Compound; Space group; Theory; Result
ReMoSbS2; Pm, monoclinic; PBE; "unit cell volume 190.2 Å³; number of formula units Z 2"
MgHfV2N4; P-3m1, trigonal; r2SCAN; unit cell volume (8 atoms) 77.20 Å³